PtCu [I41/amd], neutral point defect V_Cu, 32 atoms per supercell; r2SCAN+D3(BJ)-ATM; average DOS within approximately ±0.4 eV of the Fermi level: 0.838 states/eV per atom
Hf2CN [I41/amd]; revTPSS; average DOS within approximately ±0.4 eV of the Fermi level: 0.211 states/eV per atom
W2MoSi5C8 [R3m]; DFT-PBEsol; average DOS within approximately ±0.4 eV of the Fermi level: 0.341 states/eV per atom
MgAu4Zn2Al [R-3m], point defect Ge_Al, 1 in every 4 substituted; DFT-HSE06; average DOS within approximately ±0.4 eV of the Fermi level: 0.220 states/eV per atom
Hf4NbS8Te2 [P3m1], -1% uniaxial strain along [11-20]; rVV10; average DOS within approximately ±0.4 eV of the Fermi level: 0.313 states/eV per atom; energy relative to the unstrained structure: 0.810 meV per atom; longitudinal stress in uniaxial tension (+) or compression (−): -1.160 GPa
Ni4Mg3In5 [P-43m]; DFT-PBEsol; average DOS within approximately ±0.4 eV of the Fermi level: 0.525 states/eV per atom
Ca4Bi2Sb [I-42d]; SCAN; average DOS within approximately ±0.4 eV of the Fermi level: 0.571 states/eV per atom
Mg3CrPt12 [P4/mmm], point defect Co_Pt (site 3 of 5), 1 in every 24 substituted; DFT-r2SCAN (remark: doubtful: the cell isn't fully relaxed); average DOS within approximately ±0.4 eV of the Fermi level: 0.784 states/eV per atom; spin polarisation of the electronic states near the Fermi level: 9.85 %; net spin magnetization integrated over the cell: 7.89 μ_B; largest on-site spin moment: 3.119 μ_B
YMn7O12 [Im-3]; DFT-r2SCAN (remark: not the ground state); average DOS within approximately ±0.4 eV of the Fermi level: 0.172 states/eV per atom; spin polarisation of the electronic states near the Fermi level: 96.85 %; largest on-site spin moment: 3.930 μ_B
TaNbFe2Ni4 [P4/mmm], 1 + 1 superlattice; SCAN; average DOS within approximately ±0.4 eV of the Fermi level: 0.554 states/eV per atom; spin polarisation of the electronic states near the Fermi level: -70.11 %; largest on-site spin moment: 1.741 μ_B
AuCu2GeTe4 [I-42m]; r2SCAN+SOC; average DOS within approximately ±0.4 eV of the Fermi level: 0.406 states/eV per atom
Ca2Pd3AuSi4 [P-4m2]; DFT-HSE06; average DOS within approximately ±0.4 eV of the Fermi level: 0.379 states/eV per atom